DFT results

Compound, Symmetry, Theory, Result, measured
InPoI, No. 14, r²SCAN+rVV10, formation energy relative to the convex hull 0.0 meV/atom; atomization energy per atom 2.64 eV atom⁻¹; volumetric mass density 6.23 g/cm^3; formation energy E_f calculated with spin–orbit coupling (SOC) -0.412 eV atom⁻¹, -
SrYPuO6, No. 163, r²SCAN, formation energy relative to the convex hull 67 meV/atom; atomization energy per atom 5.94 eV atom⁻¹; volumetric mass density 5.93 g/cm^3; formation energy E_f calculated with spin–orbit coupling (SOC) -3.102 eV atom⁻¹, -
FrMn2O4, No. 2, r²SCAN+U, formation energy relative to the convex hull 112 meV/atom; volumetric mass density 5.89 g/cm^3; formation energy E_f calculated with spin–orbit coupling (SOC) -1.819 eV atom⁻¹, -
CsLiTlBr3, P21/m, r²SCAN+rVV10, formation energy relative to the convex hull 48 meV/atom; atomization energy per atom 3.07 eV atom⁻¹; volumetric mass density 4.21 g/cm^3; formation energy E_f calculated with spin–orbit coupling (SOC) -1.506 eV atom⁻¹, -
Rb2NaTiCl6, No. 12, r²SCAN+U+rVV10, formation energy relative to the convex hull 7 meV/atom; volumetric mass density 2.75 g/cm^3, -
Ba6SrPt, C2/m, r²SCAN, formation energy relative to the convex hull 72 meV/atom; atomization energy per atom 2.69 eV atom⁻¹; volumetric mass density 3.86 g/cm^3; formation energy E_f calculated with spin–orbit coupling (SOC) -0.214 eV atom⁻¹, -
Eu(NO3)3, No. 14, r²SCAN+rVV10, formation energy relative to the convex hull 0.0 meV/atom; atomization energy per atom 4.22 eV atom⁻¹; volumetric mass density 3.38 g/cm^3, -
C-type ytterbium disilicate, -, r²SCAN, formation energy relative to the convex hull 0.0 meV/atom; atomization energy per atom 6.32 eV atom⁻¹; volumetric mass density 6.14 g/cm^3; formation energy E_f calculated with spin–orbit coupling (SOC) -3.314 eV atom⁻¹, density = 5.99 g/cm³ (directly measured density)
Tl4UO2(CO3)3, No. 15, r²SCAN, formation energy relative to the convex hull 0.0 meV/atom; atomization energy per atom 5.30 eV atom⁻¹; volumetric mass density 6.63 g/cm^3; formation energy E_f calculated with spin–orbit coupling (SOC) -1.698 eV atom⁻¹, -
C8H2Cu2O6, No. 148, r²SCAN+rVV10, formation energy relative to the convex hull 236 meV/atom; atomization energy per atom 5.61 eV atom⁻¹; volumetric mass density 1.34 g/cm^3, -
Na2NpBr6, No. 136, r²SCAN+U, formation energy relative to the convex hull 0.0 meV/atom; volumetric mass density 4.18 g/cm^3, -
C16H22CuN4O10, P-1, r²SCAN+rVV10, formation energy relative to the convex hull 146 meV/atom; atomization energy per atom 4.78 eV atom⁻¹; volumetric mass density 1.81 g/cm^3, -